## Au(111) (Fm-3m)/ScAlO3(110) (Pnma) junction
r2SCAN+rVV10 results
remark: this method failed a lab check: work of separation
work of separation: 0.777 J/m^2

## BaBi2O6 in P-31m, trigonal, missing Bi atom, reservoirs: phases into which the host would decompose
r2SCAN with HSE06 band edges results
energy of defect formation with the Fermi level at the gap centre: 2.67 eV

## TaW3S4Te4 in Pm, monoclinic
rev-vdW-DF2 results
volume: 22 Å3/atom

## TcMn6Os in P-6m2
PBEsol with the coupling to phonons results
Sommerfeld constant γ: 42.70 mJ/(mol K²)

## La2MgSnN in P4/mmm
r²SCAN results
bare intraband plasma frequency ħω_p: 3.52 eV
lowest bare plasma energy over all polarisations: 3.39 eV
lowest bulk plasmon energy: 10.17 eV
percentage of solar radiation absorbed by an opaque slab: 55 %
fraction of daylight transmitted by a 10-nm-thick film: 32 %
width of the photon-energy range with hyperbolic dispersion: 0.00 eV

## SrNiSn in Pnma, orthorhombic
r²SCAN results
volume: 23 Å3/atom

## CsUIrS3 in Cmcm, orthorhombic
HSE06 results
calculated bandgap energy: 0.0 eV

## ordered LaGa2.5Al1.5 in Ibam, orthorhombic
r²SCAN results
volume: 21 Å3/atom

## B2 FeCo
r²SCAN results
calculated bandgap energy: 0.0 eV
expt.: FeCo (phase not stated): band gap = 0 eV (metallic, no gap)

## C6H4N6O8Pb3 in C2/c, monoclinic
r2SCAN+rVV10 results
elastic tensor component C46: -3.3 GPa

## Ba2CdC3N6 in C2/m, monoclinic
r²SCAN results
volume: 17 Å3/atom

## La5Pd5Ag2 in C2/m, monoclinic
r²SCAN results
mean Bader charge on lanthanum atoms: 1.44 e
mean Bader charge on palladium atoms: -1.18 e
mean Bader charge on silver atoms: -0.67 e

## CaSiN2 in I-42d, tetragonal
LDA results
calculated bandgap energy: 4.0 eV
expt.: CaSiN2 (orthorhombic, Pbca): optical gap = 4.16 eV (powder, diffuse reflection spectrum)

## Y2MgMnO6 in P21/c, monoclinic
r2SCAN+U results
average on-site IFC (Y): 222 N/m
average on-site IFC (Mg): 199 N/m
average on-site IFC (Mn): 485 N/m
average on-site IFC (O): 204 N/m

## ordered MgTe0.75Se0.25 in P-4m2, tetragonal
r2SCAN+rVV10 results
average QTAIM atomic volume of Mg: 7.4 Å³
average QTAIM atomic volume of Te: 57.9 Å³
average QTAIM atomic volume of Se: 47.8 Å³

## chalcopyrite GaAs0.5P0.5 (211) in I-42d, tetragonal
r2SCAN+rVV10 results
specific surface energy: 1.1 J/m^2